When a neutral Al-on-In antisite in InAlS2 (Pnma) (32-atom cell, from the pure elements) is calculated with r2SCAN+rVV10, the E_form is 0.90 eV.